Calculated properties

[r2SCAN meta-GGA] RbBaAlF6 (P-31c): E above hull = 80 meV per atom, E_coh = 5.07 eV per atom, mass density = 4.27 g/cc
[r²SCAN+rVV10] Sr(ClO4)2·4H2O (P-1): B/G ratio = 2.82, speed of longitudinal sound waves = 3.94 km s⁻¹, sound velocity vT (shear mode) = 1.93 km s⁻¹, Debye-averaged speed of sound = 2.17 km s⁻¹, Debye characteristic temperature = 296 K, minimal lattice thermal conductivity (k_min) = 0.91 W/mK
[GGA-PBEsol] LiSrSb (P4/nmm) (remark: doubtful): harmonic average of the effective mass of holes over crystal directions = 0.260 m_0
[r2SCAN meta-GGA] BaAu3In3 (Pmmn): imaginary part of the interband dielectric function at 3 eV = 11, imaginary part of the interband dielectric function at 5 eV = 4.5